{"compound": "TlPdF6", "space_group": "P42/m, tetragonal", "method": "DFT-r2SCAN", "density [g/cm³]": 7.41, "cohesive energy [eV/atom]": 3.10}
{"compound": "ZnCN2", "space_group": "R3m", "method": "DFT-r2SCAN", "density [g/cm³]": 3.57, "energy above competing phases [meV/atom]": 62, "cohesive energy [eV/atom]": 4.75}
{"compound": "CaCo2Sb2", "space_group": "I4/mmm, tetragonal", "method": "DFT-r2SCAN", "largest atomic moment [μB]": 0.97, "magnetisation [T]": 0.21, "size of the spin polarisation at Fermi level [%]": 1, "lead of parallel spins over the best other order [meV per magnetic atom]": 9}
{"compound": "FeRhSbO6", "space_group": "P42nm, tetragonal", "method": "r2SCAN+U", "density [g/cm³]": 6.37, "energy above competing phases [meV/atom]": 44}